Task: estimate the DFT-r2SCAN result for Na2MoO4 (Fddd).
Answer: shear modulus 14.7 GPa and modulus of elasticity in tension 39 GPa

Task: estimate the DFT-PBE result for cubic Zr3Sb (No. 223).
Answer: shear modulus 34 GPa and modulus of elasticity in tension 93 GPa

Task: estimate the DFT-r2SCAN result for orthorhombic WMo5BC3 (No. 38).
Answer: shear modulus 130 GPa and modulus of elasticity in tension 344 GPa

Q: What does r2SCAN+rVV10 give for hexagonal Cs3CuZn2As3 (No. 189) (spin-paired calculation)?
A: The shear modulus is 20 GPa and the modulus of elasticity in tension is 50.8 GPa.

Q: What does r2SCAN+rVV10 give for tetragonal rubidium uranate (Rb2UO4) (No. 139)?
A: The shear modulus is 27 GPa and the modulus of elasticity in tension is 70 GPa.

Task: estimate the r2SCAN+rVV10 result for GdAg2 (Imma).
Answer: shear modulus 21 GPa and modulus of elasticity in tension 58 GPa

Q: What does DFT-r2SCAN give for hexagonal SrHgSn (No. 186)?
A: The shear modulus is 23 GPa and the modulus of elasticity in tension is 57 GPa.

Q: What does r2SCAN+rVV10 give for trigonal rubidium hexafluorozirconate (Rb2ZrF6) (No. 164)?
A: The shear modulus is 17 GPa and the modulus of elasticity in tension is 44 GPa.

Q: What does DFT-PBE give for RbRhO2 (R-3m)?
A: The shear modulus is 65 GPa and the modulus of elasticity in tension is 163 GPa.

Task: estimate the DFT-PBE result for rhombohedral TiNb3O6 (No. 148).
Answer: shear modulus 73 GPa and modulus of elasticity in tension 189 GPa

Q: What does DFT-r2SCAN give for trigonal SrZn2As2 (No. 164)?
A: The shear modulus is 38 GPa and the modulus of elasticity in tension is 95 GPa.

Task: estimate the DFT-r2SCAN result for orthorhombic LuRhIn (No. 62).
Answer: shear modulus 26 GPa and modulus of elasticity in tension 71 GPa

Task: estimate the DFT-PBE result for marcasite iron disulfide (No. 58) (spin-paired calculation).
Answer: shear modulus 126 GPa and modulus of elasticity in tension 296 GPa
As measured, FeS2 (pyrite, Pa-3) has a shear modulus of 125.7 GPa (single crystal, 298 K) and a Young's modulus of 299.9 GPa.

Q: What does r2SCAN+rVV10 give for β-RbCuC2?
A: The shear modulus is 16 GPa and the modulus of elasticity in tension is 42 GPa.

Task: estimate the DFT-r2SCAN result for orthorhombic LuNiC2 (No. 38).
Answer: shear modulus 109.4 GPa and modulus of elasticity in tension 272 GPa

Q: What does r2SCAN+rVV10 give for monoclinic Rb2Tl2Al3F13 (No. 11)?
A: The shear modulus is 18.7 GPa and the modulus of elasticity in tension is 46.6 GPa.

Q: What does DFT-r2SCAN give for orthorhombic W2NiBeSi2 (No. 63)?
A: The shear modulus is 161.1 GPa and the modulus of elasticity in tension is 403 GPa.

Q: What does DFT-r2SCAN give for orthorhombic zirconium digermanide (ZrGe2) (No. 63)?
A: The shear modulus is 79 GPa and the modulus of elasticity in tension is 193 GPa.

Q: What does DFT-PBE give for DyMg8 (I4/mmm)?
A: The shear modulus is 20 GPa and the modulus of elasticity in tension is 51 GPa.

Q: What does DFT-r2SCAN give for monoclinic lithium metathiogermanate (Li2GeS3) (No. 12)?
A: The shear modulus is 15.1 GPa and the modulus of elasticity in tension is 39.7 GPa.

Q: What does DFT-r2SCAN give for monoclinic CsKTa2O6 (No. 12)?
A: The shear modulus is 26 GPa and the modulus of elasticity in tension is 68 GPa.

Task: estimate the DFT-r2SCAN result for orthorhombic CaBe3O4 (No. 40).
Answer: shear modulus 64.5 GPa and modulus of elasticity in tension 168 GPa

Q: What does r2SCAN+rVV10 give for orthorhombic Tl2HgSnTe4 (No. 21)?
A: The shear modulus is 10 GPa and the modulus of elasticity in tension is 27 GPa.

Q: What does DFT-r2SCAN give for tetragonal Li2Mn5Ga3Al2 (No. 123)?
A: The shear modulus is 42 GPa and the modulus of elasticity in tension is 104 GPa.